Ag$_{6}$CrF$_{12}$ (silver chromium fluoride) in R-3 by r2SCAN -> mean phonon frequency 200 cm-1, Debye temperature of the mean phonon frequency 384 K, widest phonon gap 58 cm-1, zero point energy 37.2 meV/atom, isochoric specific heat at 298 K 0.462 J/(g K)
marcasite-type OsP2 in Pnnm by r2SCAN -> mean phonon frequency (Os) 172 cm-1, mean phonon frequency (P) 370 cm-1
Ba$_{3}$Ag$_{2}$Zn$_{2}$P$_{4}$ (barium silver zinc phosphide) in P-3m1 by r2SCAN+rVV10 -> mean phonon frequency 146 cm-1, Debye temperature of the mean phonon frequency 280 K, widest phonon gap 13 cm-1, zero point energy 27.1 meV/atom, isochoric specific heat at 298 K 0.295 J/(g K)
CaSn$_{4}$Te$_{5}$ (calcium tin telluride) in Immm by r2SCAN+rVV10 -> mean phonon frequency (Ca) 156 cm-1, mean phonon frequency (Sn) 71 cm-1, mean phonon frequency (Te) 85 cm-1
EuIr$_{4}$In$_{2}$Ge$_{4}$ (europium iridium indium germanide) in I-42m by r2SCAN -> mean phonon frequency (Eu) 83 cm-1, mean phonon frequency (Ir) 132 cm-1, mean phonon frequency (In) 124 cm-1, mean phonon frequency (Ge) 193 cm-1
NiTa$_{2}$O$_{6}$ (nickel tantalum oxide) in P4$_{2}$/mnm by r2SCAN+U -> mean phonon frequency (Ni) 210 cm-1, mean phonon frequency (Ta) 166 cm-1, mean phonon frequency (O) 460 cm-1
ordered Cd$_{0.8}$Zn$_{0.2}$O in R3m by r2SCAN -> mean phonon frequency 264 cm-1, Debye temperature of the mean phonon frequency 506 K, widest phonon gap 54 cm-1, zero point energy 49.1 meV/atom, isochoric specific heat at 298 K 0.354 J/(g K)
MgSnTeO6 in P-31c by r2SCAN -> mean phonon frequency (Mg) 248 cm-1, mean phonon frequency (Sn) 212 cm-1, mean phonon frequency (Te) 261 cm-1, mean phonon frequency (O) 482 cm-1
Ba2(CN2)Cl2 in C2/m by r2SCAN+rVV10 -> mean phonon frequency (Ba) 93 cm-1, mean phonon frequency (C) 843 cm-1, mean phonon frequency (N) 535 cm-1, mean phonon frequency (Cl) 140 cm-1
Ag2In2Se3S in C2 by r2SCAN+rVV10 -> mean phonon frequency (Ag) 71 cm-1, mean phonon frequency (In) 123 cm-1, mean phonon frequency (Se) 148 cm-1, mean phonon frequency (S) 250 cm-1
Li$_{4}$Sm$_{3}$Ge$_{4}$ (lithium samarium germanide) in Immm by r2SCAN -> mean phonon frequency (Li) 377 cm-1, mean phonon frequency (Sm) 99 cm-1, mean phonon frequency (Ge) 140 cm-1
Li$_{5}$AlS$_{4}$ (lithium aluminum sulfide) in P2$_{1}$/m by r2SCAN -> mean phonon frequency (Li) 296 cm-1, mean phonon frequency (Al) 340 cm-1, mean phonon frequency (S) 225 cm-1